Laboratory data

CuZn (β, CsCl type, Pm-3m, Z = 1) by measurement -> unit cell volume 25.77 Å³
Pd2MnSb (L2_1 Heusler, Fm-3m, Z = 4) by measurement -> unit cell volume 264.6 Å³